DFT results

amorphous B–Si–Al–O (22 at.% B, 10.2 at.% Si, 5.7 at.% Al and 62 at.% O); r2SCAN+rVV10 (remark: a learned potential made the glass); vibrational entropy S$_{vib}$ at room temperature 1.68 k_B per atom; E$_{ZPE}$ 117 meV per atom
amorphous InSiTe (atomic ratio In:Si:Te = 20:29:51); r2SCAN+rVV10 (remark: a learned potential made the glass); vibrational entropy S$_{vib}$ at room temperature 5.09 k_B per atom; E$_{ZPE}$ 28.8 meV per atom
amorphous Zr–Y–O (26.4 at.% Zr, 8.3 at.% Y and 65.3 at.% O); r2SCAN+rVV10 (remark: a learned potential made the glass); vibrational entropy S$_{vib}$ at room temperature 2.32 k_B per atom; E$_{ZPE}$ 66.3 meV per atom
amorphous Zr–Ti–O (30 at.% Zr, 3.3 at.% Ti and 66.7 at.% O); r2SCAN+rVV10 (remark: a learned potential made the glass); vibrational entropy S$_{vib}$ at room temperature 2.20 k_B per atom; E$_{ZPE}$ 69.2 meV per atom
a-Co0.57B0.32P0.11; r2SCAN (remark: a learned potential made the glass); vibrational entropy S$_{vib}$ at room temperature 2.54 k_B per atom; E$_{ZPE}$ 59.7 meV per atom
amorphous ZrWCuSi (atomic ratio Zr:W:Cu:Si = 65:14:12:9); r2SCAN (remark: a learned potential made the glass); vibrational entropy S$_{vib}$ at room temperature 4.44 k_B per atom; E$_{ZPE}$ 28.0 meV per atom
amorphous MoWN (atomic ratio Mo:W:N = 47:20:33); r2SCAN (remark: a learned potential made the glass); vibrational entropy S$_{vib}$ at room temperature 3.03 k_B per atom; E$_{ZPE}$ 53.9 meV per atom
amorphous SiCOH (atomic ratio Si:C:O:H = 58:19:7:16, ρ = 2.481 g/cm³); r2SCAN+rVV10 (remark: a learned potential made the glass); vibrational entropy S$_{vib}$ at room temperature 1.61 k_B per atom; E$_{ZPE}$ 111 meV per atom
amorphous Ga26Ge20Se54; r2SCAN+rVV10 (remark: a learned potential made the glass); vibrational entropy S$_{vib}$ at room temperature 4.65 k_B per atom; E$_{ZPE}$ 27.4 meV per atom
amorphous Ge23As18Sb18Se41; r2SCAN+rVV10 (remark: a learned potential made the glass); vibrational entropy S$_{vib}$ at room temperature 4.96 k_B per atom; E$_{ZPE}$ 25.8 meV per atom
amorphous Ga–Sn–Zn–Zr–O (19.5 at.% Ga, 8.9 at.% Sn, 7 at.% Zn, 3.5 at.% Zr and 61.1 at.% O); r2SCAN+rVV10 (remark: a learned potential made the glass); vibrational entropy S$_{vib}$ at room temperature 2.39 k_B per atom; E$_{ZPE}$ 68.2 meV per atom
amorphous FeCoB (atomic ratio Fe:Co:B = 85:5:10); r2SCAN (remark: a learned potential made the glass); vibrational entropy S$_{vib}$ at room temperature 3.26 k_B per atom; E$_{ZPE}$ 43.0 meV per atom
amorphous Hf58Y20Nb16Zr6 oxide; r2SCAN+rVV10 (remark: a learned potential made the glass); vibrational entropy S$_{vib}$ at room temperature 2.42 k_B per atom; E$_{ZPE}$ 67.3 meV per atom
amorphous Si40Al31Hf29 oxynitride with 50% N; r2SCAN+rVV10 (remark: a learned potential made the glass); vibrational entropy S$_{vib}$ at room temperature 1.76 k_B per atom; E$_{ZPE}$ 92.0 meV per atom
amorphous SiSe (atomic ratio Si:Se = 13:87); r2SCAN+rVV10 (remark: a learned potential made the glass); vibrational entropy S$_{vib}$ at room temperature 4.94 k_B per atom; E$_{ZPE}$ 30.2 meV per atom
amorphous AsSeS (atomic ratio As:Se:S = 33:28:39); r2SCAN+rVV10 (remark: a learned potential made the glass); vibrational entropy S$_{vib}$ at room temperature 4.50 k_B per atom; E$_{ZPE}$ 33.1 meV per atom